Crystal  Symmetry  System  Theory  Result
Ca2 Pt1 Sr1 Y1  #123  -  DFT (r2SCAN)  E<sub>hull</sub> 84 meV/atom; atomization energy per atom 3.63 eV per atom; DOS(E<sub>F</sub>) 0.59 per eV per atom; unenhanced Sommerfeld coefficient γ 6.95 mJ/(mol K²); volumetric mass density 4.13 g/cm3; formation energy with SOC -0.459 eV per atom
O32 V25  #1  -  r2SCAN+U, quasi-harmonic to first order, at constant pressure, with the electrons' part, if any  C<sub>P</sub> (r²SCAN+U, T = 300 K) 1100 J/(mol K)
Sr2ScSbO6  P21/c  -  DFT (r2SCAN)  constant-volume heat capacity at 50 K 34 J/(mol K); constant-volume heat capacity at 100 K 91 J/(mol K); constant-volume heat capacity at 200 K 163 J/(mol K); constant-volume heat capacity at 298 K 198 J/(mol K); constant-volume heat capacity at 600 K 234 J/(mol K); constant-volume heat capacity at 1000 K 243 J/(mol K)
B4 Bi1 Ga3 O12  #155  -  DFT (r2SCAN)  phonon entropy at 50 K 16 J/(mol K); phonon entropy at 100 K 66 J/(mol K); phonon entropy at 200 K 188 J/(mol K); phonon entropy at 298 K 300 J/(mol K); phonon entropy at 600 K 560 J/(mol K); phonon entropy at 1000 K 788 J/(mol K)
TiNb2Mo3  Cmmm  -  DFT (r2SCAN)  E<sub>hull</sub> 37 meV/atom; atomization energy per atom 5.83 eV per atom; DOS(E<sub>F</sub>) 1.04 per eV per atom; unenhanced Sommerfeld coefficient γ 14.70 mJ/(mol K²); volumetric mass density 8.82 g/cm3
Bi2 Mo3 O12  #14  -  DFT (r2SCAN)  phonon entropy at 50 K 44 J/(mol K); phonon entropy at 100 K 124 J/(mol K); phonon entropy at 200 K 270 J/(mol K); phonon entropy at 298 K 388 J/(mol K); phonon entropy at 600 K 638 J/(mol K); phonon entropy at 1000 K 843 J/(mol K)
Ge3 La2 Zn5  #72  -  DFT (r2SCAN)  E<sub>hull</sub> 12 meV/atom; atomization energy per atom 3.22 eV per atom; DOS(E<sub>F</sub>) 0.24 per eV per atom; unenhanced Sommerfeld coefficient γ 5.7 mJ/(mol K²); volumetric mass density 7.03 g/cm3
Bi3 Ca1  #2  -  r2SCAN+rVV10  E<sub>hull</sub> 66 meV/atom; atomization energy per atom 2.88 eV per atom; DOS(E<sub>F</sub>) 0.29 per eV per atom; unenhanced Sommerfeld coefficient γ 2.76 mJ/(mol K²); volumetric mass density 8.56 g/cm3; formation energy with SOC -0.408 eV per atom
Mo1 S2 Te2 V1  #160  on the lattice of WMoS2Te2  PBEsol+DMFT  coefficient of the T-linear term in the electronic heat capacity 24.240 mJ/(mol K²)
CoAl3  Cmcm  -  DFT-PBEsol  lowest ω<sub>opt</sub>(Γ) (< 0 if imaginary) 151.4 cm^-1; average linear thermal expansion coefficient at room temperature 13.89 ×10⁻⁶ K⁻¹; Grüneisen constant γ at room temperature 1.935; isobaric heat capacity C<sub>p</sub> at room temperature 91.72 J/(mol K); S at 298.15 K 99.96 J/(mol K)
B4 Cr1  #58  -  a learned potential, quasi-harmonic to first order, at constant pressure, without any electrons' part, on a structure that the potential relaxed and DFT didn't  constant-pressure heat capacity at room temperature from a machine-learning potential 70.0 J/(mol K)
Mn2GeAl  P4/mmm  -  PBEsol+DMFT  coefficient of the T-linear term in the electronic heat capacity 36.368 mJ/(mol K²)